With r2SCAN meta-GGA, we obtain for Cu2Zn2Ga (C2/m, No. 12) a ρλ product along the least favorable axis of 10.2 ×10⁻¹⁶ Ω m².
With r2SCAN meta-GGA, we obtain for Hf5Ir3 (P63/mcm, No. 193) a ρλ product along the least favorable axis of 29.4 ×10⁻¹⁶ Ω m².
With r2SCAN meta-GGA, we obtain for Ag6S2F3 (P-1, No. 2) a ρλ product along the least favorable axis of 72.4 ×10⁻¹⁶ Ω m².
Calculations on protactinium diphosphide (P4/nmm, No. 129) with r2SCAN meta-GGA yield a ρλ product along the least favorable axis of 63.2 ×10⁻¹⁶ Ω m².
Calculations on BaIrIn (C2/m, No. 12) with r2SCAN meta-GGA yield a ρλ product along the least favorable axis of 60.0 ×10⁻¹⁶ Ω m².
With r2SCAN meta-GGA, we obtain for Ti3Pt4Zn2 (C2/m, No. 12) a ρλ product along the least favorable axis of 21.1 ×10⁻¹⁶ Ω m².
Calculations on Sc2RhPt3Si4 (P-4m2) with r2SCAN meta-GGA yield a ρλ product along the least favorable axis of 14.9 ×10⁻¹⁶ Ω m².
Calculations on Pd6Ag5Zn (Cmmm, No. 65) with r2SCAN meta-GGA yield a ρλ product along the least favorable axis of 13.0 ×10⁻¹⁶ Ω m².
With r2SCAN meta-GGA, we obtain for AuSn5P4 (I4/mmm) a ρλ product along the least favorable axis of 22.4 ×10⁻¹⁶ Ω m².
With r2SCAN meta-GGA, we obtain for Mg2Rh4Pt2B (I4/mmm, No. 139) a ρλ product along the least favorable axis of 9.42 ×10⁻¹⁶ Ω m².
Calculations on Sc3Hf (Imm2, No. 44) with r2SCAN meta-GGA yield a ρλ product along the least favorable axis of 24.1 ×10⁻¹⁶ Ω m² and a current spin polarisation P of 3 %.
With r²SCAN+rVV10, we obtain for Ti2PS2 (R-3m, No. 166) a ρλ product along the least favorable axis of 74.0 ×10⁻¹⁶ Ω m².
With r2SCAN meta-GGA, we obtain for Ti5NbNi4 (P4/mmm, No. 123) a ρλ product along the least favorable axis of 25.5 ×10⁻¹⁶ Ω m².
Calculations on Ni2SnTe3 (P-3m1, No. 164) with r²SCAN+rVV10 yield a ρλ product along the least favorable axis of 22.0 ×10⁻¹⁶ Ω m².
With r2SCAN meta-GGA, we obtain for Zr3VZn8 (R3m, No. 160) a ρλ product along the least favorable axis of 34.5 ×10⁻¹⁶ Ω m² and a current spin polarisation P of -34 %.
With r2SCAN meta-GGA, we obtain for CePtAl2 (Cmcm, No. 63) a ρλ product along the least favorable axis of 30.3 ×10⁻¹⁶ Ω m².